{"formula": "rhombohedral Ni₃S₂(01-12)/1T'-MoTe₂(001)", "xc": "r²SCAN+rVV10", "ideal work of separation [J/m2]": 0.86, "shortest nearest-neighbour distance across the interface [Å]": 2.45, "ΔΦ (Ni₃S₂ relative to MoTe₂) [eV]": 0.16}
{"formula": "NiGaCr₄Se₈", "sg": "F-43m", "xc": "r²SCAN", "vibrational Helmholtz energy A_vib at 50 K [meV atom⁻¹]": 33, "vibrational Helmholtz energy A_vib at 100 K [meV atom⁻¹]": 30, "vibrational Helmholtz energy A_vib at 200 K [meV atom⁻¹]": 13, "vibrational Helmholtz energy A_vib at 298 K [meV atom⁻¹]": -15, "vibrational Helmholtz energy A_vib at 600 K [meV atom⁻¹]": -143, "vibrational Helmholtz energy A_vib at 1000 K [meV atom⁻¹]": -372}
{"formula": "Li3MnRhO6", "sg": "C2", "xc": "r²SCAN+U shifted to the HSE06 gap", "refractive index n (λ → ∞)": 2.77, "high-frequency dielectric constant ε_∞": 7.69, "refractive index at a wavelength of 589 nm": 1.87, "Δn(λ → ∞)": 0.542, "optical birefringence at 589 nm": 0.587, "lowest photon energy with direct absorption coefficient α_dir ≥ 1 μm⁻¹ [eV]": 1.50}
{"formula": "vacancy-ordered double perovskite Cs₂TeBr₆", "xc": "r²SCAN+rVV10 and r²SCAN", "Froehlich coupling parameter of the electron polaron": 2.22, "electron-polaron binding energy E_b [meV]": 36, "m*_pol (electron) [m0]": 0.63, "average ħω_LO [meV]": 16}